r2SCAN with HSE06 band edges gives Cu on Lu's site in SrLuCuS3 (Cmcm) (in the growth that favours it most) (remark: further charges may be stable) a ΔEf(q = -1) with the Fermi energy at the VBM of 2.17 eV and a ΔEf(q = -2) with the Fermi energy at the VBM of 3.16 eV.

r2SCAN with HSE06 band edges predicts that the Ta_i defect in Zn2TaN3 (Cmc2_1) (reservoirs: phases into which the host would decompose) (remark: further charges may be stable) has a ΔEf(q = +1) with the Fermi energy at the VBM of 5.54 eV.

r2SCAN with HSE06 band edges predicts that the Ag_i defect in Ag2HfF6 (P-62m) (at the chemical potential limit most favorable to the defect) has a ΔEf(q = +2) with the Fermi energy at the VBM of 0.12 eV, a ΔEf(q = +1) with the Fermi energy at the VBM of -0.20 eV, a ΔEf(q = 0) with the Fermi energy at the VBM of 3.47 eV and a ΔEf(q = -1) with the Fermi energy at the VBM of 6.76 eV.

r2SCAN with HSE06 band edges predicts that La on Zr's site in La2Zr2O7 (C2/m) (in the growth that favours it most) has a ΔEf(q = +2) with the Fermi energy at the VBM of 0.44 eV, a ΔEf(q = +1) with the Fermi energy at the VBM of 1.22 eV, a ΔEf(q = 0) with the Fermi energy at the VBM of 2.03 eV and a ΔEf(q = -1) with the Fermi energy at the VBM of 3.49 eV.

r2SCAN with HSE06 band edges predicts that the V_Sr defect in SrBi6O4(PO4)4 (P-1) (at the chemical potential limit most favorable to the defect) has a ΔEf(q = +2) with the Fermi energy at the VBM of 2.68 eV, a ΔEf(q = +1) with the Fermi energy at the VBM of 3.16 eV, a ΔEf(q = 0) with the Fermi energy at the VBM of 3.68 eV, a ΔEf(q = -1) with the Fermi energy at the VBM of 4.16 eV and a ΔEf(q = -2) with the Fermi energy at the VBM of 5.20 eV.

r2SCAN with HSE06 band edges gives the V_O defect in ilmenite LiNbO3 (at the chemical potential limit most favorable to the defect) (remark: further charges may be stable) a ΔEf(q = +2) with the Fermi energy at the VBM of -5.50 eV, a ΔEf(q = +1) with the Fermi energy at the VBM of -1.69 eV and a ΔEf(q = 0) with the Fermi energy at the VBM of 2.25 eV.

r2SCAN with HSE06 band edges predicts that Al on B's site in beta-B2O3 (Cmc21) (in the growth that favours it most) has a ΔEf(q = 0) with the Fermi energy at the VBM of 1.69 eV, a ΔEf(q = -3) with the Fermi energy at the VBM of 24.31 eV and a ΔEf(q = -4) with the Fermi energy at the VBM of 30.62 eV.

r2SCAN+rVV10 with HSE06 band edges gives the H_i defect in InAsS4 (I-4) (at the chemical potential limit most favorable to the defect) (remark: further charges may be stable) a ΔEf(q = +1) with the Fermi energy at the VBM of -0.51 eV, a ΔEf(q = 0) with the Fermi energy at the VBM of 1.23 eV and a ΔEf(q = -1) with the Fermi energy at the VBM of 2.85 eV.

r2SCAN with HSE06 band edges gives the V_Au defect in AuGaS2 (Cc) (at the chemical potential limit most favorable to the defect) a ΔEf(q = 0) with the Fermi energy at the VBM of 0.80 eV and a ΔEf(q = -1) with the Fermi energy at the VBM of 0.87 eV.

r2SCAN+rVV10 with HSE06 band edges predicts that the H_i defect in wurtzite AlSb (P6_3mc) (at the chemical potential limit most favorable to the defect) has a ΔEf(q = +1) with the Fermi energy at the VBM of 1.52 eV and a ΔEf(q = -1) with the Fermi energy at the VBM of 2.37 eV.

r2SCAN+rVV10 with HSE06 band edges predicts that Ni on Al's site in Al2SbAs (I-42d) (in the growth that favours it most) has a ΔEf(q = +2) with the Fermi energy at the VBM of 2.74 eV, a ΔEf(q = +1) with the Fermi energy at the VBM of 2.31 eV, a ΔEf(q = 0) with the Fermi energy at the VBM of 2.35 eV, a ΔEf(q = -1) with the Fermi energy at the VBM of 3.00 eV, a ΔEf(q = -2) with the Fermi energy at the VBM of 4.67 eV and a ΔEf(q = -3) with the Fermi energy at the VBM of 7.02 eV.

r2SCAN with HSE06 band edges gives the Sr_Sc defect in SrSc2(SeO3)4 (P-1) (Wyckoff site 1e at 0.5, 0.5, 0, growth conditions giving the lowest defect formation energy) (remark: further charges may be stable) a ΔEf(q = +1) with the Fermi energy at the VBM of 2.26 eV, a ΔEf(q = 0) with the Fermi energy at the VBM of 2.20 eV and a ΔEf(q = -1) with the Fermi energy at the VBM of 3.51 eV.

r2SCAN+rVV10 with HSE06 band edges predicts that the Mg_Bi defect in rhombohedral Bi2Te3 (at the chemical potential limit most favorable to the defect) has a ΔEf(q = +1) with the Fermi energy at the VBM of 1.11 eV.

r2SCAN with HSE06 band edges gives the F_O defect in MgTe2O5 (Pbcn) (8d (0.19, 0.21, 0.18), at the defect's most favourable chemical potentials) a ΔEf(q = +1) with the Fermi energy at the VBM of -0.47 eV, a ΔEf(q = 0) with the Fermi energy at the VBM of 1.65 eV and a ΔEf(q = -1) with the Fermi energy at the VBM of 3.42 eV.

r2SCAN with HSE06 band edges gives Si on Al's site in Ga3AlN4 (P-43m) (in the growth that favours it most) a ΔEf(q = +1) with the Fermi energy at the VBM of -2.39 eV and a ΔEf(q = 0) with the Fermi energy at the VBM of 1.20 eV.

r2SCAN+rVV10 with HSE06 band edges gives the V_Ba defect in BaTb2S4 (Pnma) (at the chemical potential limit most favorable to the defect) a ΔEf(q = +2) with the Fermi energy at the VBM of 1.70 eV, a ΔEf(q = +1) with the Fermi energy at the VBM of 2.88 eV, a ΔEf(q = 0) with the Fermi energy at the VBM of 2.40 eV and a ΔEf(q = -2) with the Fermi energy at the VBM of 3.60 eV.